Simulation summary

When HgZnSn2Sb4 in I-4 is calculated with r²SCAN+rVV10, harmonic, the lowest optical phonon at Γ (negative if imaginary) by r2SCAN is 31 cm⁻¹, the highest phonon at Γ without the LO shift by r2SCAN is 193 cm⁻¹, the lowest phonon among the waves that double the cell (negative if imaginary) by r2SCAN is 26 cm⁻¹, the most imaginary phonon (negative, or 0 if there is none) by r2SCAN is 0 cm⁻¹, the top of the phonon spectrum by r2SCAN is 193 cm⁻¹ and the mean phonon frequency by r2SCAN is 117 cm⁻¹.
We ran r²SCAN, harmonic on AlLa3 in #221 and found that its lowest optical phonon at Γ (negative if imaginary) by r2SCAN is 34 cm⁻¹, its highest phonon at Γ without the LO shift by r2SCAN is 148 cm⁻¹, its lowest phonon among the waves that double the cell (negative if imaginary) by r2SCAN is 19 cm⁻¹, its most imaginary phonon (negative, or 0 if there is none) by r2SCAN is 0 cm⁻¹, its top of the phonon spectrum by r2SCAN is 186 cm⁻¹ and its mean phonon frequency by r2SCAN is 86 cm⁻¹.
When bismuth orthoborate in #14 is calculated with r²SCAN, harmonic, the lowest optical phonon at Γ (negative if imaginary) by r2SCAN is 56 cm⁻¹, the highest phonon at Γ without the LO shift by r2SCAN is 1271 cm⁻¹, the lowest phonon among the waves that double the cell (negative if imaginary) by r2SCAN is 39 cm⁻¹, the most imaginary phonon (negative, or 0 if there is none) by r2SCAN is 0 cm⁻¹, the top of the phonon spectrum by r2SCAN is 1355 cm⁻¹ and the mean phonon frequency by r2SCAN is 472 cm⁻¹.
We ran r²SCAN+rVV10, harmonic on Ni5TaTe2 in #139 and found that its lowest optical phonon at Γ (negative if imaginary) by r2SCAN is 78 cm⁻¹, its highest phonon at Γ without the LO shift by r2SCAN is 275 cm⁻¹, its lowest phonon among the waves that double the cell (negative if imaginary) by r2SCAN is 26 cm⁻¹, its most imaginary phonon (negative, or 0 if there is none) by r2SCAN is 0 cm⁻¹, its top of the phonon spectrum by r2SCAN is 292 cm⁻¹ and its mean phonon frequency by r2SCAN is 176 cm⁻¹.